Calculated properties

| Compound | Space group | Method | DOS at the Fermi level [per eV per atom] |
|---|---|---|---|
| intermetallic LaMgRu | C2/m, #12 | r²SCAN | 0.45 |
| Y$_4$GeSb$_2$As | P2/m, #10 | r2SCAN+rVV10 | 0.33 |
| intermetallic Ta$_5$VMo$_6$ | Immm, #71 | r²SCAN | 0.61 |
| ScGa | Pm-3m | r²SCAN | 0.39 |
| intermetallic MgZrGa$_2$ | P4/mmm, #123 | r²SCAN | 0.27 |
| intermetallic MgZr$_2$Au$_6$ | C2/m, #12 | r²SCAN | 0.38 |
| BaIrAuBi2 | P21/m | r2SCAN+rVV10 | 0.47 |
| gallium tin selenide GaSnSe | R$\bar{3}$m, #166 | r2SCAN+rVV10 | 0.20 |
| tantalum cobalt boride Ta$_3$Co$_5$B$_2$ | P4/mbm, #127 | r²SCAN | 0.26 |
| intermetallic VCr$_5$Mn$_6$ | Cmmm, #65 | r²SCAN | 0.52 |
| intermetallic Ca$_2$AgSn | P4/mmm, #123 | r²SCAN | 0.39 |
| intermetallic Y$_2$RhZn | P2$_1$/m, #11 | r²SCAN | 0.70 |